Simulation summary

Calculations on orthorhombic ScAlB4 (Pmmm) with PET-OMAD-S (machine-learned potential) yield a mean linear thermal expansion coefficient at 300 K of 7.763 10⁻⁶/K, a mean Grüneisen parameter at 300 K of 1.523, a heat capacity at constant pressure at 300 K of 95.28 J/(mol K) and an entropy at 298.15 K of 67.80 J/(mol K). Calculations on B2 PdCu (Pm-3m) with DFT-PBEsol yield a mean linear thermal expansion coefficient at 300 K of 11.96 10⁻⁶/K, a mean Grüneisen parameter at 300 K of 2.176, a heat capacity at constant pressure at 300 K of 49.30 J/(mol K) and an entropy at 298.15 K of 68.94 J/(mol K). Calculations on monoclinic Cu3In2RhO6 (C2/m) with PET-OMAD-S (machine-learned potential) yield a mean linear thermal expansion coefficient at 300 K of 7.214 10⁻⁶/K, a mean Grüneisen parameter at 300 K of 1.134, a heat capacity at constant pressure at 300 K of 239.0 J/(mol K) and an entropy at 298.15 K of 273.0 J/(mol K). Experimentally, AlN (P63mc) has a linear thermal expansion coefficient of 5.7 10⁻⁶/K (approximate design value), a heat capacity of 29.2 J/(mol K) and a standard entropy of 20.8 J/(mol K) (298 K). Calculations on rock-salt AlN with PET-OMAD-S (machine-learned potential) yield a mean linear thermal expansion coefficient at 300 K of 7.775 10⁻⁶/K, a mean Grüneisen parameter at 300 K of 1.837, a heat capacity at constant pressure at 300 K of 32.72 J/(mol K) and an entropy at 298.15 K of 20.80 J/(mol K).